AuMnSb (P4/nmm); MACE-MPA-0 (machine-learned potential) (remark: not the ground state); unit cell volume 134.9 Å³; number of atoms in the cell 6; volume per atom 22.48 Å³
Cd3PbSe2Te2 (Fmm2); r²SCAN; unit cell volume 1093 Å³; number of atoms in the cell 32; volume per atom 34.17 Å³
V3Al (P4/mmm); PET-OMat-S (machine-learned potential); unit cell volume (Z = 1) 55.84 Å³
CuCNSe (R3m); r²SCAN; unit cell volume (hexagonal axes) 234.6 Å³; number of formula units Z 3
Zn2Y6Ga3Si (I4mm); r2SCAN+SOC; unit cell volume 538.3 Å³; number of atoms in the cell 24
In2ZrSe3 (P2_1/m); r2SCAN+rVV10; unit cell volume 325.3 Å³; number of atoms in the cell 12; volume per atom 27.11 Å³
LuSbO4 (C2/c); r²SCAN; unit cell volume (Z = 4) 287.3 Å³
ScGe2SbTe5 (P3m1); LDA; unit cell volume 250.3 Å³; number of formula units Z 1
Lu2BiSbO6 (R3); r²SCAN; unit cell volume (hexagonal axes, 30 atoms) 501.3 Å³
Sr3Si9B36C (R3m); r²SCAN; unit cell volume (hexagonal axes) 1514 Å³; number of atoms in the cell 147
Lu4Cu4O9 (P2_1/m); r2SCAN+U; unit cell volume 468.5 Å³; number of atoms in the cell 34
InGaAlN3 (I4mm); PET-MAD-S 1.6 (machine-learned potential); unit cell volume 130.5 Å³; number of atoms in the cell 12
Ba4TaNbO9 (P3c1); PBEsol; unit cell volume (30 atoms) 505.7 Å³
MgZnTe2 (I-42d); r2SCAN+rVV10; unit cell volume 491.2 Å³; number of formula units Z 4; volume per atom 30.70 Å³
Hf4CoGa (F-43m); r²SCAN; unit cell volume 1816 Å³; number of atoms in the cell 96
Gd2V2O7 (C2); r2SCAN+U; unit cell volume (22 atoms) 327.6 Å³
AcInO3 (Pnma); HSE06; unit cell volume 292.8 Å³; number of formula units Z 4
AuTaSbS5 (P-1); r2SCAN+rVV10; unit cell volume 1439 Å³; number of formula units Z 8
Pb23HgO24 (Amm2); r2SCAN+rVV10; unit cell volume (Z = 2) 1897 Å³
PtTe (R-3m); r2SCAN+rVV10; unit cell volume (hexagonal axes) 275.4 Å³; number of formula units Z 6
ScOBr (Pmmn); r2SCAN+D3(BJ)-ATM; unit cell volume (Z = 2) 122.0 Å³; volume per atom 20.33 Å³
Zn11Ni9Al2O22(OH)2 (C2/m); r2SCAN+U; unit cell volume (Z = 2) 897.6 Å³; volume per atom 9.350 Å³
Ta2NbVO10 (Pm); PBEsol; unit cell volume (14 atoms) 229.6 Å³
RbAgFeCl5 (C2/c); r2SCAN+U+rVV10; unit cell volume (Z = 4) 908.8 Å³
GeSiC2 (R3m); PET-OMAD-S (machine-learned potential); unit cell volume (hexagonal axes, 12 atoms) 133.3 Å³
GeS (P63mc); LDA; unit cell volume (Z = 2) 81.65 Å³
ScBiFe2O6 (R3); MACE-MPA-0 (machine-learned potential); unit cell volume (hexagonal axes, Z = 3) 367.9 Å³
ZrPtGe (Pnma); r²SCAN; unit cell volume 205.5 Å³; number of formula units Z 4
AgCu5 (P-62m); HSE06; unit cell volume 78.29 Å³; number of atoms in the cell 6; volume per atom 13.05 Å³
MgCoC (P4/nmm); PBEsol; unit cell volume 72.30 Å³; number of formula units Z 2
BaCaAg2As2 (P-3m1); optB88-vdW; unit cell volume 153.5 Å³; number of atoms in the cell 6; volume per atom 25.58 Å³
Ta4SiCN2 (Pmm2); HISS; unit cell volume 97.82 Å³; number of atoms in the cell 8; volume per atom 12.23 Å³